DFT results

- PdAu [P-6m2]: DFT-PBEsol (remark: doubtful) cell volume V (Z = 1) 31.60 Å³
- ordered Mo0.5W0.5AlN2 [P3m1]: DFT-PBEsol cell volume V (16 atoms) 176.5 Å³, volume per atom 11.03 Å³
- AlAg6In [P4/mmm]: GAM cell volume V 150.8 Å³, number of formula units Z 1
- B20 RuSi: DFT-PBE cell volume V (8 atoms) 106.2 Å³
- SiSb2 [Pa-3]: PBE+D3 cell volume V (12 atoms) 302.9 Å³, volume per atom 25.24 Å³
- BaCl2O4 [Imm2]: DFT-r2SCAN cell volume V (Z = 2) 260.5 Å³, volume per atom 18.61 Å³
- NaAsF6 [R-3]: DFT-PBEsol cell volume V (hexagonal axes) 347.0 Å³, number of formula units Z 3
- Sr3MgGeP4 [Pc]: DFT-r2SCAN cell volume V (Z = 8) 1855 Å³, volume per atom 25.77 Å³
- MnCuCa2O5 [Pmmm]: r2SCAN+U cell volume V 102.6 Å³, number of formula units Z 1
- Al2In3As5 [I-4m2]: MACE-MPA-0 (machine-learned potential) cell volume V 539.0 Å³, number of formula units Z 2
- β-Ni4Mo: DFT (LDA) cell volume V (Z = 2) 109.3 Å³
- CoHfSi4 [Amm2]: PET-OMat-S (machine-learned potential) cell volume V (12 atoms) 170.2 Å³
- Hf(CO3)2 [P21/c]: r2SCAN+rVV10 cell volume V (Z = 2) 219.6 Å³
- Ga3Al3Co2Ti4 [I4/mmm]: DFT-r2SCAN cell volume V 343.6 Å³, number of formula units Z 2, volume per atom 14.32 Å³
- TiZrS4 [I-4m2]: PET-OMAD-S (machine-learned potential) cell volume V 252.3 Å³, number of formula units Z 2
- ordered BeW0.5Mo0.5O4 [P3221]: r2SCAN+U cell volume V 516.2 Å³, number of atoms in the cell 36
- Ga3RuBa [Pm-3m]: DFT-r2SCAN cell volume V (5 atoms) 112.9 Å³
- AuPdZr4 [P4/mmm]: BEEF-vdW cell volume V (6 atoms) 125.9 Å³, volume per atom 20.99 Å³
- IrSc2 [Fd-3m]: DFT-r2SCAN cell volume V 1847 Å³, number of atoms in the cell 96
- Li4Au2InSn [P4/mmm]: DFT-r2SCAN cell volume V 131.1 Å³, number of atoms in the cell 8
- ordered Ga0.5Al0.5Se [P-6m2]: rev-vdW-DF2 cell volume V 200.1 Å³, number of atoms in the cell 8
- AlPd3AuNi [P-6m2]: optPBE-vdW cell volume V (Z = 1) 91.65 Å³
- Co3Li7O10 [P-1]: r2SCAN+U cell volume V 159.2 Å³, number of formula units Z 1
- RuPdSrGe2 [F222]: DFT-PBEsol cell volume V 376.8 Å³, number of formula units Z 4
- TiPo [P63/mmc]: DFT-r2SCAN cell volume V 104.8 Å³, number of atoms in the cell 4, volume per atom 26.19 Å³
- HfZr5O6 [P-62m]: HISS+SOC cell volume V 151.2 Å³, number of atoms in the cell 12
- WPtBaO6 [P312]: DFT-r2SCAN cell volume V (9 atoms) 138.4 Å³
- ZnCu2Br4 [P-42m]: DFT-HSE06 cell volume V (Z = 1) 185.2 Å³
- LiCa2AgF6 [R3]: DFT-r2SCAN cell volume V (hexagonal axes, 30 atoms) 422.3 Å³
- GaSb [Pa-3]: DFT (LDA) cell volume V (Z = 8) 411.5 Å³, volume per atom 25.72 Å³
- Cu4OI2 [P222]: r2SCAN+rVV10 cell volume V 583.5 Å³, number of formula units Z 4
- AlGa2In2As3P2 [Cm]: MACE-MPA-0+D3(BJ) (machine-learned potential) cell volume V 477.4 Å³, number of formula units Z 2, volume per atom 23.87 Å³